Calculated properties

Within linear response in PBEsol, ZrCu2Zn (space group Fm-3m) is found to have a λ of 0.34. SrCuGe3 (space group I4mm) was studied in linear response in PBEsol, where its λ equals 0.38. Within linear response in PBEsol, L12 MgAg3 is found to have a λ of 0.18. Ta2Be (space group I4/mcm) was studied in linear response in PBEsol, where its λ equals 0.59. MgPdH (space group P4/mmm) was studied in linear response in r²SCAN, where its λ equals 0.46. NbS (space group I41md) was studied in linear response in PBEsol, where its λ equals 0.66. Within linear response in PBEsol, LaPd (space group Cmcm) is found to have a λ of 0.41. Within linear response in PBEsol, KIr2As2 (space group I4/mmm) is found to have a λ of 0.32. Within linear response in PBEsol, TiBeSi (space group P63/mmc) is found to have a λ of 0.14. PdCuBe2 (space group Fm-3m) was studied in linear response in PBEsol, where its λ equals 0.47. LiTi2Mo (space group Fm-3m) was studied in linear response in PBEsol, where its λ equals 0.42. Within linear response in PBEsol, C14 ScRu2 is found to have a λ of 0.80. Ir2BeB2 (space group I4/mmm) was studied in linear response in r²SCAN, where its λ equals 0.18. Within linear response in PBEsol, ThHg (space group P4/mmm) is found to have a λ of 0.45. Within linear response in PBEsol, Ba3Au (space group Immm) is found to have a λ of 0.29. Within linear response in PBEsol, ScAl7 (space group Fm-3m) is found to have a λ of 0.55.